r²SCAN+rVV10 run on C20H20AsF6O4S8 (P-1) finished: unscreened plasma frequency = 0.78 eV, rms electron group velocity at EF = 2.08 ×10⁵ m/s, product of electrical resistivity ρ and carrier mean free path λ = 170 ×10⁻¹⁶ Ω m², minimum plasma frequency = 0.01 eV, max. plasma freq. = 1.26 eV, ρ0λ along the best axis = 65.7 ×10⁻¹⁶ Ω m²
r2SCAN meta-GGA run on AgAu4Ge (Amm2) finished: unscreened plasma frequency = 6.44 eV, rms electron group velocity at EF = 10.1 ×10⁵ m/s, product of electrical resistivity ρ and carrier mean free path λ = 12.7 ×10⁻¹⁶ Ω m², minimum plasma frequency = 5.95 eV, max. plasma freq. = 7.05 eV, ρ0λ along the best axis = 10.8 ×10⁻¹⁶ Ω m²
r2SCAN meta-GGA run on V3CrFe2 (Cmmm) finished: unscreened plasma frequency = 3.58 eV, rms electron group velocity at EF = 2.87 ×10⁵ m/s, product of electrical resistivity ρ and carrier mean free path λ = 12.3 ×10⁻¹⁶ Ω m², minimum plasma frequency = 3.43 eV, max. plasma freq. = 3.78 eV, ρ0λ along the best axis = 11.7 ×10⁻¹⁶ Ω m²
r2SCAN meta-GGA run on SrPdZn6 (P4/mmm) finished: unscreened plasma frequency = 6.13 eV, rms electron group velocity at EF = 7.77 ×10⁵ m/s, product of electrical resistivity ρ and carrier mean free path λ = 10.9 ×10⁻¹⁶ Ω m², minimum plasma frequency = 5.52 eV, max. plasma freq. = 6.41 eV, ρ0λ along the best axis = 9.78 ×10⁻¹⁶ Ω m²
r²SCAN+rVV10 run on Sr2GaSbP (P21/m) finished: unscreened plasma frequency = 2.22 eV, rms electron group velocity at EF = 3.65 ×10⁵ m/s, product of electrical resistivity ρ and carrier mean free path λ = 38.6 ×10⁻¹⁶ Ω m², minimum plasma frequency = 0.68 eV, max. plasma freq. = 3.38 eV, ρ0λ along the best axis = 16.8 ×10⁻¹⁶ Ω m²
r2SCAN meta-GGA run on Y4GaSi3 (Pmm2) finished: unscreened plasma frequency = 3.29 eV, rms electron group velocity at EF = 4.34 ×10⁵ m/s, product of electrical resistivity ρ and carrier mean free path λ = 21.0 ×10⁻¹⁶ Ω m², minimum plasma frequency = 1.74 eV, max. plasma freq. = 4.88 eV, ρ0λ along the best axis = 9.62 ×10⁻¹⁶ Ω m²
r2SCAN meta-GGA run on Sc6GeSi2S3 (C2/m) finished: unscreened plasma frequency = 2.88 eV, rms electron group velocity at EF = 5.34 ×10⁵ m/s, product of electrical resistivity ρ and carrier mean free path λ = 33.3 ×10⁻¹⁶ Ω m², minimum plasma frequency = 2.43 eV, max. plasma freq. = 3.14 eV, ρ0λ along the best axis = 28.0 ×10⁻¹⁶ Ω m²
r2SCAN meta-GGA run on Hf2Zr3In3 (Immm) finished: unscreened plasma frequency = 2.64 eV, rms electron group velocity at EF = 2.91 ×10⁵ m/s, product of electrical resistivity ρ and carrier mean free path λ = 22.3 ×10⁻¹⁶ Ω m², minimum plasma frequency = 2.35 eV, max. plasma freq. = 3.07 eV, ρ0λ along the best axis = 17.3 ×10⁻¹⁶ Ω m²